r2SCAN predicts that 18H-silicon carbide (T/K = 300) has a phonon thermal conductivity (κ$_{ph}$) of 390 W/m·K, an isotopically pure κ$_{ph}$ of 440 W/m·K, a lattice thermal conductivity of a polycrystal with 100 nm grains of 85 W/m·K, a lattice thermal diffusivity of 180 mm²/s, an isochoric heat capacity Cv of 2.14 MJ/(m³ K) and a heat-capacity-weighted phonon–phonon linewidth in per cent of frequency of 0.13. In the lab, SiC (6H, P63mc) shows a thermal conductivity of 4.9 W/(cm K) (293 K, doping 1e17 cm-3). r2SCAN gives trigonal SrMg$_{2}$S$_{3}$ [#164] (T/K = 600) a κ$_{L}$ along a of 2.0 W/m·K, a b-axis lattice thermal conductivity of 2.0 W/m·K and a κ$_{lat}$ (c axis) of 1.7 W/m·K. r2SCAN+rVV10 gives rhombohedral CrMo$_{2}$Se$_{2}$S$_{4}$ [#160] (T/K = 600) a phonon thermal conductivity (κ$_{ph}$) of 23 W/m·K, an isotopically pure κ$_{ph}$ of 25 W/m·K, a lattice thermal conductivity of a polycrystal with 100 nm grains of 14 W/m·K, a lattice thermal diffusivity of 11 mm²/s, an isochoric heat capacity Cv of 2.14 MJ/(m³ K) and a heat-capacity-weighted phonon–phonon linewidth in per cent of frequency of 0.78. r2SCAN+rVV10 predicts that monoclinic MgGeO$_{3}$ (magnesium metagermanate) [#11] (T/K = 600) has a κ$_{L}$ along a of 7.2 W/m·K, a b-axis lattice thermal conductivity of 18 W/m·K and a κ$_{lat}$ (c axis) of 2.8 W/m·K.